r2SCAN run on Ca5MgCu (space group P4/mmm) finished: interband part of Im ε(ω) at a photon energy of 3 eV = 2.4, interband part of Im ε(ω) at a photon energy of 5 eV = 3.9
r2SCAN run on α-silver metavanadate (space group C2/c) finished: electron polaron coupling constant α = 2.94, electron polaron stabilization energy = 135 meV, electron effective mass including polaronic renormalisation = 4.3 m_0, hole Fröhlich parameter αh = 2.71, polaron binding energy for holes = 124 meV, polaronic hole mass = 3.3 m_0
r2SCAN run on Nb2PtGa (space group P4/mmm) finished: density of states at the Fermi level with spin-orbit coupling = 0.69 per eV per atom
HSE06+SOC run on In0.5Ga0.5As/AlAs0.1875Sb0.8125 on InP(001) finished: CBM of the second layer relative to the first layer = 0.818 eV, VBM of the first layer relative to the second layer = -0.273 eV, calculated band gap of the first layer = 0.652 eV, calculated band gap of the second layer = 1.197 eV